Simulation summary

Within SevenNet-0 (machine-learned potential), Mg2ZnO3 [P-3m1] is found to have a unit cell volume (6 atoms) of 58.99 Å³.
Sc2AlSi2 [P4/mbm] was studied in r2SCAN meta-GGA, where its cell volume V equals 173.3 Å³ and its number of formula units Z equals 2.